First-principles data

## rock-salt lithium iodide, +1% [001] uniaxial strain
PBEsol results
lowest optical phonon frequency at Γ (imaginary shown as negative): 142.4 cm⁻¹

## antifluorite lithium telluride
r2SCAN results
lowest optical phonon frequency at Γ (imaginary shown as negative): 251.6 cm⁻¹